Calculated properties

vacancy-ordered double perovskite Cs2SnCl6 / WC / volume of the conventional unit cell 1049 Å³ / number of formula units Z 4 / volume per atom 29.15 Å³
orthorhombic In2(BF4)F [Pnnm] / r2SCAN / volume of the unit cell 542.1 Å³ / number of formula units Z 4
Sc2GaN3 [Cmcm] / HISS+SOC / unit cell volume (24 atoms) 254.9 Å³
monoclinic LaHO2 [P2_1/m] / PBEsol / conventional cell volume (Z = 2) 104.6 Å³ / volume per atom 13.07 Å³